DFT results

crystal	space group	system	theory	remark	result
MoWO6	P4mm	-	TPSS	doubtful: the gap is so narrow that the bands may be inverted	hole effective mass mh* harmonically averaged over directions 1.640 mₑ
Hf4AlC2S	P-6m2	-	DFT-r2SCAN	-	avg. Bader charge (Hf) 1.71 e; avg. Bader charge (Al) -0.89 e; avg. Bader charge (C) -2.27 e; avg. Bader charge (S) -1.41 e
monoclinic Na2LaPrS4	P2/m, No. 10	-	r2SCAN+rVV10	-	effective mass of holes normal to the (100) plane 0.92 mₑ; hole effective mass along c 2.5 mₑ; mh* (∥ b) 2.5 mₑ
tetragonal VRh3Ga2 (110)	P4/mmm, No. 123	4.0 Å slab	HSE12s	-	density of states N(E) averaged over approximately EF ± 0.2 eV 0.793 states/eV per atom
monoclinic In2MnNiO6 (010)	P2_1/c, No. 14	5.3 Å slab	vdW-DF2	-	VBM depth below vacuum 5.99 eV
tetragonal Na4OBr2	I4/mmm, No. 139	positive charge carriers (holes)	HSE06 with spin–orbit coupling	The holes are so heavy that they may hop rather than move in bands, which the calculation assumes	maximum PF/τ at room temperature 15 ×10¹⁰ W/(m K² s); maximum PF/τ at 600 K 21 ×10¹⁰ W/(m K² s); maximum PF/τ at 900 K 21 ×10¹⁰ W/(m K² s)
BaGeF6(11-20) contacted by fcc Co(111)	-	-	r2SCAN+rVV10 with HSE06 band edges	this method failed a lab check: a barrier's change between two metals on one substrate	n-SBH 2.54 eV; p-SBH 6.01 eV
orthorhombic Ba3In3Sn8	Immm, No. 71	-	DFT-r2SCAN	-	real relative permittivity (n² − k²) at 633 nm -9.3; dielectric loss factor ε″ at 633 nm wavelength 21